Simulation summary

We ran harmonic phonons (r²SCAN, with PBEsol+U's Born charges) on CuMgVO₄(OH) (space group P2₁2₁2₁) (element: Mg) and found that its upper-to-lower edge frequency ratio of the lowest phonon band gap (r2SCAN, 1 if no gap) is 1.05, its ZPVE (r²SCAN) is 99.2 meV atom⁻¹, its vibrational entropy S_vib at 298 K (r2SCAN) is 152.1 J/(mol K), its r2SCAN harmonic phonon heat capacity at 298 K is 153.0 J/(mol K), its centroid of the Mg-projected phonon DOS calculated with r2SCAN is 258 cm⁻¹ and its Mg-sublattice mean force constant at the r2SCAN level is 116 N/m. When CdAs2 (space group I4122) is calculated with r²SCAN+rVV10, harmonic, the upper-to-lower edge frequency ratio of the lowest phonon band gap (r2SCAN, 1 if no gap) is 1.04, the ZPVE (r²SCAN) is 26.7 meV atom⁻¹ and the vibrational entropy S_vib at 298 K (r2SCAN) is 117.3 J/(mol K). When magnesium metasilicate (MgSiO₃) (space group R32) is calculated with r²SCAN, harmonic, the upper-to-lower edge frequency ratio of the lowest phonon band gap (r2SCAN, 1 if no gap) is 1, the ZPVE (r²SCAN) is 93.0 meV atom⁻¹ and the vibrational entropy S_vib at 298 K (r2SCAN) is 53.5 J/(mol K). In experiments on MgSiO3 (enstatite, Pbca), the standard entropy is 67.74 J/(mol K) (298 K). We ran r²SCAN+rVV10, harmonic on NOCl (space group P21/c) and found that its upper-to-lower edge frequency ratio of the lowest phonon band gap (r2SCAN, 1 if no gap) is 1.14, its ZPVE (r²SCAN) is 71.8 meV atom⁻¹ and its vibrational entropy S_vib at 298 K (r2SCAN) is 97.2 J/(mol K). We ran r²SCAN+rVV10, harmonic on KGaPH (space group P3m1) and found that its upper-to-lower edge frequency ratio of the lowest phonon band gap (r2SCAN, 1 if no gap) is 1.26, its ZPVE (r²SCAN) is 75.2 meV atom⁻¹ and its vibrational entropy S_vib at 298 K (r2SCAN) is 102.0 J/(mol K). When Mg₁₆Cr₃S₁₉ (space group R3) is calculated with harmonic phonons (r²SCAN, with PBEsol+U's Born charges), the upper-to-lower edge frequency ratio of the lowest phonon band gap (r2SCAN, 1 if no gap) is 1, the ZPVE (r²SCAN) is 41.3 meV atom⁻¹, the vibrational entropy S_vib at 298 K (r2SCAN) is 980 J/(mol K) and the r2SCAN harmonic phonon heat capacity at 298 K is 855 J/(mol K). We ran r²SCAN, harmonic on BaGa₄O₇ (space group C2/c) and found that its upper-to-lower edge frequency ratio of the lowest phonon band gap (r2SCAN, 1 if no gap) is 1.11, its ZPVE (r²SCAN) is 66.5 meV atom⁻¹ and its vibrational entropy S_vib at 298 K (r2SCAN) is 259 J/(mol K). When TiBeSi (space group P6₃/mmc) is calculated with r²SCAN, harmonic, the upper-to-lower edge frequency ratio of the lowest phonon band gap (r2SCAN, 1 if no gap) is 1.58, the ZPVE (r²SCAN) is 69.5 meV atom⁻¹ and the vibrational entropy S_vib at 298 K (r2SCAN) is 50.7 J/(mol K). When ordered Cd₀.₅Zn₀.₅Te (space group I4̄2d) is calculated with r²SCAN+rVV10, harmonic, the upper-to-lower edge frequency ratio of the lowest phonon band gap (r2SCAN, 1 if no gap) is 1.07, the ZPVE (r²SCAN) is 21.3 meV atom⁻¹ and the vibrational entropy S_vib at 298 K (r2SCAN) is 88.2 J/(mol K). When Sr₃LaAlNb₄SiO₁₄ (space group P2₁) is calculated with r²SCAN, harmonic, the upper-to-lower edge frequency ratio of the lowest phonon band gap (r2SCAN, 1 if no gap) is 1.02, the ZPVE (r²SCAN) is 70.7 meV atom⁻¹ and the vibrational entropy S_vib at 298 K (r2SCAN) is 444 J/(mol K). When BaPdGe₂ (space group Cmcm) is calculated with r²SCAN, harmonic, the upper-to-lower edge frequency ratio of the lowest phonon band gap (r2SCAN, 1 if no gap) is 1, the ZPVE (r²SCAN) is 21.3 meV atom⁻¹ and the vibrational entropy S_vib at 298 K (r2SCAN) is 168.8 J/(mol K). We ran r²SCAN, harmonic on Hf₃SiC (space group Cmcm) (element: C) and found that its upper-to-lower edge frequency ratio of the lowest phonon band gap (r2SCAN, 1 if no gap) is 1.45, its ZPVE (r²SCAN) is 46.3 meV atom⁻¹, its vibrational entropy S_vib at 298 K (r2SCAN) is 139.0 J/(mol K), its centroid of the C-projected phonon DOS calculated with r2SCAN is 549 cm⁻¹, its C-sublattice mean force constant at the r2SCAN level is 217 N/m and its single-axis r.m.s. atomic displacement √⟨u²⟩ of C at T = 0 K (r2SCAN meta-GGA) is 0.052 Å. We ran r²SCAN+rVV10, harmonic on Rb2Co3Ga13 (space group Pmma) and found that its upper-to-lower edge frequency ratio of the lowest phonon band gap (r2SCAN, 1 if no gap) is 1, its ZPVE (r²SCAN) is 27.6 meV atom⁻¹ and its vibrational entropy S_vib at 298 K (r2SCAN) is 664 J/(mol K). When AcHO (space group R3̄m) is calculated with r²SCAN, harmonic, the upper-to-lower edge frequency ratio of the lowest phonon band gap (r2SCAN, 1 if no gap) is 1.55, the ZPVE (r²SCAN) is 77.2 meV atom⁻¹ and the vibrational entropy S_vib at 298 K (r2SCAN) is 63.9 J/(mol K). We ran r²SCAN+rVV10, harmonic on TcGa₂Sn (space group P2₁/c) and found that its upper-to-lower edge frequency ratio of the lowest phonon band gap (r2SCAN, 1 if no gap) is 1, its ZPVE (r²SCAN) is 30.4 meV atom⁻¹ and its vibrational entropy S_vib at 298 K (r2SCAN) is 138.4 J/(mol K). We ran r²SCAN, harmonic on La₃SnN (space group Pm3̄m) and found that its upper-to-lower edge frequency ratio of the lowest phonon band gap (r2SCAN, 1 if no gap) is 1.44, its ZPVE (r²SCAN) is 24.6 meV atom⁻¹ and its vibrational entropy S_vib at 298 K (r2SCAN) is 207.5 J/(mol K). We ran r²SCAN, harmonic on Sr3GaN3 (space group P63/m) and found that its upper-to-lower edge frequency ratio of the lowest phonon band gap (r2SCAN, 1 if no gap) is 1.07, its ZPVE (r²SCAN) is 47.9 meV atom⁻¹ and its vibrational entropy S_vib at 298 K (r2SCAN) is 186.2 J/(mol K). When hexagonal tantalum disilicide (TaSi2) is calculated with r²SCAN, harmonic, the upper-to-lower edge frequency ratio of the lowest phonon band gap (r2SCAN, 1 if no gap) is 1.08, the ZPVE (r²SCAN) is 48.5 meV atom⁻¹ and the vibrational entropy S_vib at 298 K (r2SCAN) is 69.3 J/(mol K). Measurements on TaSi2 (P6222) find a standard entropy of 75.27 J/(mol K) (298 K). We ran r²SCAN+rVV10, harmonic on MgSnS₂ (space group Pnma) and found that its upper-to-lower edge frequency ratio of the lowest phonon band gap (r2SCAN, 1 if no gap) is 1, its ZPVE (r²SCAN) is 36.5 meV atom⁻¹ and its vibrational entropy S_vib at 298 K (r2SCAN) is 129.6 J/(mol K). We ran r²SCAN, harmonic on normal spinel magnesium orthotitanate (Mg2TiO4) (space group Fd3̄m) and found that its upper-to-lower edge frequency ratio of the lowest phonon band gap (r2SCAN, 1 if no gap) is 1.11, its ZPVE (r²SCAN) is 76.2 meV atom⁻¹ and its vibrational entropy S_vib at 298 K (r2SCAN) is 100.8 J/(mol K). Experimentally, it has a standard entropy of 26.13 cal/(mol K) (298 K). We ran r²SCAN+rVV10, harmonic on PtSnSi (space group R3̄m) and found that its upper-to-lower edge frequency ratio of the lowest phonon band gap (r2SCAN, 1 if no gap) is 1.81, its ZPVE (r²SCAN) is 31.9 meV atom⁻¹ and its vibrational entropy S_vib at 298 K (r2SCAN) is 107.1 J/(mol K). We ran r²SCAN, harmonic on TlPaO3 (space group Pm-3m) and found that its upper-to-lower edge frequency ratio of the lowest phonon band gap (r2SCAN, 1 if no gap) is 1.56, its ZPVE (r²SCAN) is 40.1 meV atom⁻¹, its vibrational entropy S_vib at 298 K (r2SCAN) is 167.0 J/(mol K) and its octahedral rotation mode frequency (r2SCAN, negative means imaginary) is 76 cm⁻¹. We ran r²SCAN+rVV10, harmonic on CaSn₂ (space group R3̄m) and found that its upper-to-lower edge frequency ratio of the lowest phonon band gap (r2SCAN, 1 if no gap) is 1.37, its ZPVE (r²SCAN) is 23.1 meV atom⁻¹ and its vibrational entropy S_vib at 298 K (r2SCAN) is 123.0 J/(mol K). We ran r²SCAN+rVV10, harmonic on Ba₂TeO₅ (space group Pnma) (element: Te) and found that its upper-to-lower edge frequency ratio of the lowest phonon band gap (r2SCAN, 1 if no gap) is 1.12, its ZPVE (r²SCAN) is 56.9 meV atom⁻¹, its vibrational entropy S_vib at 298 K (r2SCAN) is 197.6 J/(mol K), its centroid of the Te-projected phonon DOS calculated with r2SCAN is 248 cm⁻¹, its Te-sublattice mean force constant at the r2SCAN level is 704 N/m and its single-axis r.m.s. atomic displacement √⟨u²⟩ of Te at T = 0 K (r2SCAN meta-GGA) is 0.029 Å.